Calculated properties

Crystal & Space group & Method & Unit cell volume (Z = 1) [Å³] \\
\hline
ZrIr$_2$Zn & P4/mmm, #123 & r2SCAN+SOC & 62.04 \\